Simulation summary

zircon-type HfSiO4(110)/tetragonal LaOF(001) heterojunction / r²SCAN+rVV10 with HSE06 band edges / VBM of HfSiO4 relative to LaOF -0.684 eV / CBM of HfSiO4 relative to LaOF 0.212 eV
rhombohedral IrF3(01-12)/hexagonal GaN(10-10) heterojunction / r²SCAN+rVV10 with HSE06 band edges / VBM of IrF3 relative to GaN 0.297 eV / CBM of IrF3 relative to GaN 0.328 eV
P43212 ZnP2(001) on R-3c IrF3(10-14) / r²SCAN+rVV10 with HSE06 band edges / VBM of ZnP2 relative to IrF3 0.229 eV / CBM of ZnP2 relative to IrF3 -0.876 eV
trigonal Hf2N2S(0001)/hexagonal ZnO(10-10) heterojunction / r²SCAN+rVV10 with HSE06 band edges / VBM of Hf2N2S relative to ZnO 1.51 eV / CBM of Hf2N2S relative to ZnO 0.733 eV
hexagonal GaN(11-20)/c-BN(110) heterojunction / r²SCAN+rVV10 with HSE06 band edges / VBM of GaN relative to BN 0.74 eV / CBM of GaN relative to BN -1.85 eV
trigonal Pr2O2Se(01-11)/scheelite-type CaZnF4(101) heterojunction / r²SCAN+rVV10 with HSE06 band edges (remark: 4f levels left out) / VBM of Pr2O2Se relative to CaZnF4 4.55 eV / CBM of Pr2O2Se relative to CaZnF4 -0.27 eV
cubic GaSb(100)/cubic InAs(100) heterojunction, fit 3 / r²SCAN+rVV10 / VBM of GaSb relative to InAs 0.61 eV [measured: the interface of GaSb with InAs: valence band offset 0.51 eV (in size)]
cubic GaAs(100)/tetragonal Cu2CdGeSe4(001) heterojunction / r²SCAN+rVV10 with HSE06 band edges / VBM of GaAs relative to Cu2CdGeSe4 0.957 eV / CBM of GaAs relative to Cu2CdGeSe4 1.43 eV